Calculated properties

| Formula | Space group | Method | Conventional cell volume [Å³] | Number of atoms in the cell |
|---|---|---|---|---|
| BaSr3Mg2P3Cl3 | No. 8 | SevenNet-0 (machine-learned potential) | 729.5 | 24 |